First-principles data

[r2SCAN+U] RaNi2F6 (P-31m): net moment = 0.0 μB/atom
[r²SCAN] Cu2Sc2Ge4O13 (P21/m): net moment = 0.0 μB/atom